DFT results

compound & space group & theory & remark & result \\
\hline
TaAlBa2O6 & Fm-3m & GGA-PBEsol & - & unit cell volume (40 atoms) 500.7 Å³ \\
Sr(OH)I & Pnma & r²SCAN & - & unit cell volume 357.6 Å³; number of atoms in the cell 16 \\
SiGe5P8 & Cc & r²SCAN & - & conventional cell volume 1213 Å³; number of formula units Z 4; volume per atom 21.65 Å³ \\
delafossite AgAlO2 & R-3m & MACE-MPA-0 (machine-learned potential) & - & cell volume V (hexagonal axes) 138.2 Å³; number of atoms in the cell 12; volume per atom 11.52 Å³ \\
Pd3Co7Fe2 & Cm & SevenNet-0 (machine-learned potential) & doubtful: it relaxed to a cell whose proportions differ from the given one's by over 8% & cell volume V (24 atoms) 296.1 Å³; volume per atom 12.34 Å³ \\
InIBr & C2 & r2SCAN+rVV10 & - & volume of the unit cell (12 atoms) 477.2 Å³ \\
Ni2Au & Immm & GGA-PBEsol & - & unit cell volume (6 atoms) 75.73 Å³ \\
SnPt2HfCa & I-4m2 & rev-vdW-DF2 & - & conventional cell volume 222.7 Å³; number of formula units Z 2 \\
BiY2O2 & Cmce & r²SCAN & - & unit cell volume 812.4 Å³; number of formula units Z 8 \\
CsLiBe2I3BrCl2 & P1 & r2SCAN+rVV10 & - & cell volume V 307.0 Å³; number of atoms in the cell 10 \\
VSr2F6 & P21/c & r2SCAN+U & - & volume of the conventional unit cell 270.9 Å³; number of atoms in the cell 18 \\
VS2 & P-3m1 & PBE+D3(BJ) & - & conventional cell volume 47.84 Å³; number of atoms in the cell 3 \\
B2 FeSi & - & GGA-PBEsol & - & cell volume (Z = 1) 20.38 Å³ \\
Co2Fe5 & Fmmm & EAM (force field) & - & volume of the conventional unit cell 322.6 Å³; number of formula units Z 4 \\
ZrO2 & Pbca & GGA-PBEsol & - & unit cell volume 316.7 Å³; number of atoms in the cell 24 \\
Cd5TeS4 & I-4m2 & HSE06+D3 & - & unit cell volume 522.8 Å³; number of formula units Z 2 \\